First-principles data

r²SCAN-L gives MgTe in R3m, No. 160 a volume of the unit cell (hexagonal axes) of 598.9 Å³ and a number of atoms in the cell of 18.
SevenNet-0 (machine-learned potential) gives NbHfPb2O6 in #225 a unit-cell volume of 565.1 Å³ and a number of formula units Z of 4.
BLYP predicts that CaTe$_2$O$_5$ in P2$_1$/c, No. 14 has a unit cell volume of 631.7 Å³ and a number of formula units Z of 4.
AM05 gives Ti$_2$PdPtZn$_2$In$_2$ in P$\bar{4}$m2, No. 115 a unit cell volume (Z = 1) of 128.9 Å³.